DFT results

Q: What does r2SCAN+rVV10 give for Zr2Pd3NiAl2 (P3m1)?
A: The volume of the unit cell is 130.5 Å³ and the number of formula units Z is 1.

Q: What does vdW-DF-C09 give for chromium monoboride (Cmcm, orthorhombic)?
A: The volume of the conventional unit cell is 65.63 Å³, the number of atoms in the cell is 8 and the volume per atom is 8.203 Å³.

Task: estimate the r2SCAN result for GaGeBr (Cmcm, orthorhombic).
Answer: unit cell volume 332.5 Å³, number of formula units Z 4 and volume per atom 27.71 Å³

Q: What does PBE give for Mg5ZnO6 (P31m)?
A: The conventional cell volume is 146.3 Å³, the number of atoms in the cell is 12 and the volume per atom is 12.19 Å³.

Task: estimate the r2SCAN result for CaCsSbSe4 (P2_1, monoclinic).
Answer: volume of the unit cell (14 atoms) 484.8 Å³ and volume per atom 34.63 Å³

Q: What does PBEsol give for GdCuO2 (R-3m)?
A: The unit-cell volume (hexagonal axes) is 188.3 Å³ and the number of formula units Z is 3.

Task: estimate the PBE result for ZnNi2TiSb2 (P-4m2, tetragonal).
Answer: cell volume (6 atoms) 105.7 Å³

Q: What does PBEsol give for PbCs2Cl2At2 (I4/mmm, tetragonal)?
A: The unit cell volume (14 atoms) is 611.8 Å³.

Q: What does PET-OMAD-S (machine-learned potential) give for Pt3ZnMgSi (R3m, rhombohedral)?
A: The volume of the conventional unit cell (hexagonal axes) is 279.6 Å³, the number of formula units Z is 3 and the volume per atom is 15.53 Å³.

Task: estimate the PBE result for AlCrO2(OH)2 (Pc).
Answer: cell volume V (Z = 2) 135.2 Å³

Q: What does PBEsol give for Zr3N (P6_322, hexagonal)?
A: The unit cell volume is 142.1 Å³ and the number of formula units Z is 2.

Q: What does HSE12s give for SbTe2 (C2/m, monoclinic)?
A: The cell volume V is 387.9 Å³ and the number of atoms in the cell is 12.